- rutile tin dioxide, (100) facet: the study of adsorption in HSE06 (starting from r2SCAN+rVV10's structures) HSE06 adsorption energy of CO -0.33 eV